DFT results

1. Rb$_{2}$NbBr$_{6}$ (I4/mmm): r2SCAN+rVV10 electron mass (in the ab plane) 1.9 m_e, electron mass (along c) 1.1 m_e
2. K3Ce2ThS6 (C2/m): r2SCAN+rVV10 sizes of spin moments (with spin-orbit coupling, Ce) 1.08 μB
3. Pr12Ni6Zn (Im-3): r2SCAN shear modulus 17 GPa, Young's modulus 46 GPa
4. Nb$_{4}$AuC$_{2}$S (P-6m2): r2SCAN elastic constant (C11) 329 GPa, elastic constant (C12) 98.0 GPa, elastic constant (C13) 166 GPa, elastic constant (C33) 320 GPa, elastic constant (C44) 99.6 GPa
5. Zr3PbO8 (P-43m): r2SCAN hole mass (harmonic mean over directions) 1.470 m_e
6. 3R-Pr$_{5}$Ni$_{19}$: r2SCAN net moment without 4f moments 5.05 μB per formula unit, magnetisation without 4f moments 0.17 T, spin polarisation at Fermi level percent without 4f moments -36
7. ScMg$_{2}$Pt$_{2}$ (Pmmn): r2SCAN states at the Fermi level per eV per atom of its element (Sc 3d) 0.65, states at the Fermi level per eV per atom of its element (Pt 5d) 0.16
8. AsCl6Cs2Na (Fm-3m, no. 225): r2SCAN+rVV10 calculated least direct gap 3.53 eV
9. Nb$_{5}$Co (Cmmm): r2SCAN site moments (Co) 1.54 μB
10. MnGeS$_{4}$ (C2/m): r2SCAN+rVV10 and PBEsol+U electronic permittivity 13.6, ionic permittivity 7.37, refractive index 3.68, birefringence 1.243, reflectance below the gap 0.328, electronic polarisability 22.1 Å³ per formula unit
11. C$_{10}$H$_{6}$Ga$_{2}$F$_{4}$N$_{4}$ (C2/m), ε_[001] = +3%, uniaxial: r2SCAN+rVV10 calculated band gap 4.06 eV
12. LaMnPt2 (R-3m): r2SCAN shear modulus 39.9 GPa, Young's modulus 106 GPa, Poisson ratio 0.33, density 11.4 g/cm³, hydrostatic bulk modulus 103 GPa, universal anisotropy index 0.29